Simulation summary

Task: estimate the r2SCAN result for Ca2IrInN (calcium iridium indium nitride) (P4/mmm).
Answer: quadrupole coupling size (In) 148 MHz, highest NQR line (In) 24.7 MHz, field gradient Vzz (N) -3.22 ×10²¹ V/m², field gradient's asymmetry (N) 0.00, quadrupole coupling size (N) 1.59 MHz and highest NQR line (N) 1.19 MHz

Task: estimate the r2SCAN result for the Ca-Ag-Zn compound CaAg8Zn2 (C2/m).
Answer: quadrupole coupling size (Zn) 4.94 MHz and highest NQR line (Zn) 1.45 MHz

Task: estimate the r2SCAN result for the Ca-Au-Zn-Al compound CaAu2ZnAl (I-4m2).
Answer: quadrupole coupling size (Zn) 0.239 MHz, highest NQR line (Zn) 0.072 MHz, field gradient Vzz (Al) -1.01 ×10²¹ V/m², field gradient's asymmetry (Al) 0.00, quadrupole coupling size (Al) 3.59 MHz and highest NQR line (Al) 1.08 MHz

Q: What does r²SCAN+rVV10 give for NaLaS2 (R-3m)?
A: The quadrupole coupling size (La) is 23.9 MHz, the highest NQR line (La) is 5.12 MHz, the field gradient Vzz (S) is 0.034 ×10²¹ V/m², the field gradient's asymmetry (S) is 0.00, the quadrupole coupling size (S) is 0.056 MHz and the highest NQR line (S) is 0.028 MHz.